DFT results

Formula & Symmetry & System & Functional & Remark & Result \\
\hline
ZrMnNi6 & P4/mmm & - & r2SCAN+rVV10 & - & magnetic moment per atom 0.68 Bohr magnetons per atom \\
SnCs$_{2}$H$_{6}$ & P$\bar{3}$m1 & - & DFT (LDA) & - & minimum optical phonon frequency ω$_{min}$ at the Γ point (imaginary modes negative) 64.23 1/cm \\
wurtzstannite CdCu$_{2}$GeS$_{4}$ & - & - & r2SCAN, without spin-orbit coupling, over all directions & - & CBM effective mass 0.17 m_0 \\
B$_{4}$PAsSb$_{2}$ & I$\bar{4}$2m & (001) biaxial strain, ε = +1.5% & DFT-r2SCAN & - & lattice parameter along the a axis 5.021 Å; c lattice constant 9.897 Å; ρ 5.227 g/cm³; ⟨d$_{NN}$⟩ 2.094 Å; smallest first-neighbour distance of antimony 2.243 Å; maximum distance from Sb to its first-shell neighbors 2.243 Å \\
AlTaTiN & P$\bar{6}$m2 & - & MS2 & - & heat of formation -0.98 eV/atom \\
Sn$_{4}$Zn$_{3}$AgLa$_{2}$ & P$\bar{4}$m2 & - & DFT-r2SCAN & - & interband ε$_{2}$ at 3 eV 17; interband ε$_{2}$ at 5 eV 6.8 \\
Ba$_{2}$Sb$_{2}$Te & I4/mmm & - & r2SCAN+rVV10 & - & density of states at the Fermi level 0.17 per eV per atom \\
Re$_{7}$U$_{4}$Si$_{6}$ & Im$\bar{3}$m & - & DFT-r2SCAN & metallic, and in good metals electrons carry most of the heat & B/G ratio 1.78; P-wave velocity V$_{P}$ 5.08 km/s; transverse acoustic velocity 2.88 km/s; mean sound velocity v$_{m}$ 3.20 km/s; Debye temperature 376 K; minimum lattice contribution to the thermal conductivity 0.94 W/m·K \\
PbIn$_{4}$Sr$_{3}$ & Cmcm & holes in the valence band & HSE06 with spin–orbit coupling & - & S at carrier concentration 1e+18 cm⁻³ and T = 900 K 4 uV/K; S at carrier concentration 1e+19 cm⁻³ and T = 900 K 4 uV/K; S at carrier concentration 1e+20 cm⁻³ and T = 900 K 7 uV/K; S at carrier concentration 1e+21 cm⁻³ and T = 900 K 22 uV/K \\
Zr2S3 & P-31c & - & DFT-r2SCAN & - & volume per atom 21.1 Å3/atom \\
Sc$_{3}$YO$_{6}$ & P2$_{1}$/m & substitutional F impurity at the O site (FO), Wyckoff position 2e (0.12, 0.25, 0.96), at the chemical potential limit most favorable to the defect & r2SCAN with HSE06 band edges & - & defect formation energy ΔH$_{D}$,q (q = +1, E$_{F}$ = E$_{V}$) -3.83 eV; defect formation energy ΔH$_{D}$,q (q = 0, E$_{F}$ = E$_{V}$) 0.41 eV \\
Ba2Ge2Te5 & Pna21 & N on Te's site, site 4a at 0.06 0.68 0.95, in the growth that favours it most & r2SCAN+rVV10 with HSE06 band edges & - & defect formation energy ΔH$_{D}$,q (q = 0, E$_{F}$ = E$_{V}$) 3.14 eV; defect formation energy ΔH$_{D}$,q (q = -1, E$_{F}$ = E$_{V}$) 3.23 eV \\
Ga$_{5}$Co$_{6}$Fe & Cmmm & - & DFT-r2SCAN & - & root mean square displacement (RMSD) of Fe along the crystallographic a axis at 298 K 0.064 Å; square root of the b-axis mean-square displacement of Fe at 298 K 0.064 Å; rms displacement of Fe along c at 298 K 0.062 Å; root mean square displacement (RMSD) of Co along the crystallographic a axis at 298 K 0.068 Å; square root of the b-axis mean-square displacement of Co at 298 K 0.069 Å; rms displacement of Co along c at 298 K 0.066 Å \\
BaNi2Sn2O7 & I4/mmm & - & r2SCAN+U & - & Ba root mean square displacement (1D RMSD) at 298 K 0.081 Å; Ni root mean square displacement (1D RMSD) at 298 K 0.063 Å; Sn root mean square displacement (1D RMSD) at 298 K 0.052 Å; O root mean square displacement (1D RMSD) at 298 K 0.079 Å \\
CdAg$_{2}$SiSeS$_{3}$ & Cm & - & DD-RSH-CAM with spin-orbit coupling & - & computed VBM–CBM gap 2.34 eV \\
HfZn$_{2}$O$_{4}$ & C2/m & - & DFT-r2SCAN & - & electron polaron coupling constant α 1.66; polaronic binding energy of a conduction electron 114 meV; e⁻ polaron eff. mass 0.50 m_0; hole polaron coupling constant (Froehlich alpha) 3.25; polaronic binding energy of a hole 230 meV; m$_{pol}$ (holes) 3.0 m_0 \\